Simulation summary

r2SCAN predicts that Zr₆Sb₂N [C2/m] has an incompressibility of 129 GPa.